Computed values

NaTlIn2Cl4 (P2/m) by r²SCAN+rVV10 → hole mass (harmonic mean over directions) 0.363 m_e
olivine-type EuNaGeO4, T/K = 300 by r2SCAN → lattice thermal conductivity (a) 3.0 W/(m K), lattice thermal conductivity (b) 4.2 W/(m K), lattice thermal conductivity (c) 3.6 W/(m K)
Co4Ti3As4 (Pm) by r2SCAN → elastic constant (C11) 220 GPa, elastic constant (C12) 88.7 GPa, elastic constant (C13) 99.4 GPa, elastic constant (C22) 231 GPa, elastic constant (C23) 122 GPa, elastic constant (C33) 273 GPa
TiMo2C2 (C2/c) by r2SCAN → reflectance (450 nm) 51 %, reflectance (550 nm) 54 %, reflectance (633 nm) 55 %, reflectance (650 nm) 56 %